Calculated properties

When MoVAs<sub>2</sub> (space group P-3m1) (at the lattice parameters of VMoP<sub>2</sub>) is calculated with PBEsol+DMFT, the electronic heat capacity coefficient γ is 6.824 mJ/(mol K²). We ran PBEsol+DMFT on a (010)-oriented MoW<sub>3</sub>N<sub>4</sub> surface (space group Pmn2<sub>1</sub>) (thickness t = 11.4 Å) and found that its electronic heat capacity coefficient γ is 8.328 mJ/(mol K²).